Calculated properties

Within r2SCAN, NaInO₂ in R3̄m is found to have a unit cell volume (hexagonal axes) of 148.6 Å³ and a number of formula units Z of 3.
Nb3VO8 in C2/m was studied in PBEsol, where its conventional cell volume equals 270.4 Å³ and its number of formula units Z equals 2.
YInGa6N8 in C2/m was studied in r2SCAN+D3(BJ)-ATM, where its cell volume equals 338.3 Å³, its number of atoms in the cell equals 32 and its volume per atom equals 10.57 Å³.
TaTcIrAl in P42/mmc was studied in r2SCAN, where its cell volume equals 119.0 Å³, its number of atoms in the cell equals 8 and its volume per atom equals 14.88 Å³.
Within r2SCAN, Pd2CuAl in Fm-3m is found to have a volume of the unit cell (Z = 4) of 217.3 Å³.
Sr₂BeTiO₅ in Imma was studied in r2SCAN, where its cell volume V equals 425.9 Å³ and its number of formula units Z equals 4.
RbClF2 in I4/mcm was studied in r2SCAN+rVV10, where its unit-cell volume (16 atoms) equals 317.3 Å³.
YZnPS in R-3m was studied in r2SCAN+rVV10, where its conventional cell volume (hexagonal axes, Z = 6) equals 522.0 Å³.
Within PBE, In2GaPAs2 in P3m1 is found to have a cell volume V of 319.2 Å³ and a number of atoms in the cell of 12.
La₂Cu₃SnGe₄ in P4̄m2 was studied in r2SCAN, where its cell volume equals 197.1 Å³ and its number of formula units Z equals 1.
Zn₂InAl₂ in I4/mmm was studied in BEEF-vdW, where its volume of the unit cell (10 atoms) equals 194.1 Å³ and its volume per atom equals 19.41 Å³.
zinc-blende ZnSe in F-43m was studied in Stillinger-Weber (force field), where its unit-cell volume (8 atoms) equals 182.2 Å³ and its volume per atom equals 22.77 Å³.
Sc4Ag3Ga in P4/mmm was studied in r2SCAN, where its unit cell volume equals 156.9 Å³ and its number of formula units Z equals 1.
Ru₂IrCo in P6̄m2 was studied in SevenNet-l3i5 (machine-learned potential), where its unit-cell volume (Z = 2) equals 108.4 Å³.
LuCuS₂ in P3m1 was studied in PBEsol, where its volume of the unit cell (Z = 1) equals 75.11 Å³ and its volume per atom equals 18.78 Å³.
TaZn₅ in Cmmm was studied in r2SCAN, where its cell volume (Z = 2) equals 174.8 Å³.
Within r2SCAN+SOC, HfPdAgAl in F-43m is found to have a cell volume of 270.1 Å³ and a number of atoms in the cell of 16.
Within r2SCAN, SrLaPt₁₀ in Pmmm is found to have a unit cell volume of 224.3 Å³, a number of atoms in the cell of 12 and a volume per atom of 18.69 Å³.
Within r2SCAN+U, Na₂ZnO₂ in Ibam is found to have a conventional cell volume (20 atoms) of 261.2 Å³.
Hg2Ge2AsP3 in C2 was studied in HSE06, where its cell volume V equals 369.0 Å³ and its number of formula units Z equals 2.
Ba₂V₂Se₂OF₂ in I4/mmm was studied in r2SCAN (remark: not the ground state), where its volume of the unit cell (18 atoms) equals 349.1 Å³.
Within PBEsol, La₂Co₅PtAl₄ in Cmmm is found to have a unit cell volume of 370.7 Å³, a number of atoms in the cell of 24 and a volume per atom of 15.45 Å³.
Within r2SCAN, La₃Al₂Si₂ in Immm is found to have a volume of the conventional unit cell (Z = 2) of 361.3 Å³.
C₁₁H₁₀N₂ in P1̄ was studied in r2SCAN+rVV10, where its unit cell volume (Z = 2) equals 425.0 Å³.
Within CHGNet 0.3.0 (machine-learned potential), SrCoCu₂O₄ in P4/mmm is found to have a unit cell volume of 108.1 Å³ and a number of formula units Z of 1.
Within r2SCAN, CaCoNi₂ in R3̄m is found to have a volume of the unit cell (hexagonal axes) of 525.6 Å³, a number of formula units Z of 9 and a volume per atom of 14.60 Å³.
Within r2SCAN, Sr₂Pd in Pnma is found to have a unit-cell volume of 392.4 Å³, a number of formula units Z of 4 and a volume per atom of 32.70 Å³.
NaSbO3 in Cmcm was studied in r2SCAN, where its unit cell volume (Z = 4) equals 235.6 Å³ and its volume per atom equals 11.78 Å³.
AgScF4 in Cmmm was studied in r2SCAN, where its conventional cell volume (Z = 2) equals 185.6 Å³.
Within PBE0, Sr₂Ta₂O₇ in Fd3̄m is found to have a volume of the conventional unit cell of 1201 Å³ and a number of atoms in the cell of 88.
LaGaO₃ in Imma was studied in MACE-MPA-0 (machine-learned potential), where its unit cell volume (Z = 4) equals 242.9 Å³ and its volume per atom equals 12.14 Å³.
YAuSi in Pnma was studied in SevenNet-0 (machine-learned potential), where its unit cell volume (12 atoms) equals 242.0 Å³.